Simulation summary

Sr₅MgGa₄ (P4/mmm, tetragonal) by r2SCAN -> 400–700 nm absorption cross section per volume of a sphere in water in the small-particle limit 32 μm²/μm³, 700–1350 nm absorption cross section per volume of a sphere in water in the small-particle limit 5.9 μm²/μm³
Y₂C (P6₃/mmc, hexagonal) by r2SCAN -> 400–700 nm absorption cross section per volume of a sphere in water in the small-particle limit 15 μm²/μm³, 700–1350 nm absorption cross section per volume of a sphere in water in the small-particle limit 7.0 μm²/μm³
Ni₈GaP₂ (P-1, triclinic) by r2SCAN -> 400–700 nm absorption cross section per volume of a sphere in water in the small-particle limit 18 μm²/μm³, 700–1350 nm absorption cross section per volume of a sphere in water in the small-particle limit 5.2 μm²/μm³
MgScHf₂N₄ (Imma, orthorhombic) by r2SCAN -> 400–700 nm absorption cross section per volume of a sphere in water in the small-particle limit 4.3 μm²/μm³, 700–1350 nm absorption cross section per volume of a sphere in water in the small-particle limit 35 μm²/μm³
Mg₅Pd₆Zn (Immm, orthorhombic) by r2SCAN -> 400–700 nm absorption cross section per volume of a sphere in water in the small-particle limit 33 μm²/μm³, 700–1350 nm absorption cross section per volume of a sphere in water in the small-particle limit 3.2 μm²/μm³
PtAu₅ (Cmmm, orthorhombic) by r2SCAN -> 400–700 nm absorption cross section per volume of a sphere in water in the small-particle limit 22 μm²/μm³, 700–1350 nm absorption cross section per volume of a sphere in water in the small-particle limit 4.7 μm²/μm³
Sn₄AsSe₃ (I4/mmm, tetragonal) by r2SCAN+rVV10 -> 400–700 nm absorption cross section per volume of a sphere in water in the small-particle limit 8.9 μm²/μm³, 700–1350 nm absorption cross section per volume of a sphere in water in the small-particle limit 3.4 μm²/μm³
TaNbNi (Fddd, orthorhombic) by r2SCAN -> 400–700 nm absorption cross section per volume of a sphere in water in the small-particle limit 13 μm²/μm³, 700–1350 nm absorption cross section per volume of a sphere in water in the small-particle limit 3.8 μm²/μm³